At the rigid-ion Morse (force field) level, Sn3SiO8 (space group P2/m) shows a unit cell volume of 132.3 Å³, a number of formula units Z of 1 and a volume per atom of 11.02 Å³.

According to r²SCAN, TaSiSb (space group No. 129) has a unit cell volume of 109.1 Å³, a number of atoms in the cell of 6 and a volume per atom of 18.19 Å³.

According to LDA, ordered Cd0.5Zn1.5SO (space group No. 38) has a conventional cell volume of 266.5 Å³, a number of atoms in the cell of 16 and a volume per atom of 16.66 Å³.

At the LDA level, 4H-Ag shows a cell volume (4 atoms) of 65.33 Å³ and a volume per atom of 16.33 Å³.

At the r²SCAN level, HfNi2Si2 (space group No. 139) shows a conventional cell volume of 133.1 Å³ and a number of formula units Z of 2.

According to r²SCAN, CaTi4Sn3O12 (space group No. 59) has a conventional cell volume of 1087 Å³ and a number of formula units Z of 4.

At the PET-OMAD-S (machine-learned potential) level, VN (space group I41md) shows a unit cell volume of 66.60 Å³, a number of formula units Z of 4 and a volume per atom of 8.325 Å³.

At the r²SCAN level, Fe3CoNi4 (space group I4/mmm) shows a cell volume (Z = 2) of 176.0 Å³.